When P-3m1 PdTe2(0001) on I4/m Ba2CaWO6(101) is calculated with r²SCAN+rVV10, the shortest distance across the interface is 3.12 angstrom and the interfacial dipole shift is 1.42 eV.
When Ti2AlC(0001) on Zn2PN3(100) is calculated with r²SCAN+rVV10, the shortest distance across the interface is 2.23 angstrom and the interfacial dipole shift is 1.46 eV.
When scandium digermanide (010) on gallium selenide (0001) (P6_3/mmc) is calculated with r²SCAN+rVV10, the shortest distance across the interface is 2.86 angstrom and the interfacial dipole shift is -0.99 eV.
We ran r²SCAN+rVV10 on P63/mmc AuSn(10-10) on P4mm BaTiO3(100) and found that its shortest distance across the interface is 2.13 angstrom and its interfacial dipole shift is 0.09 eV.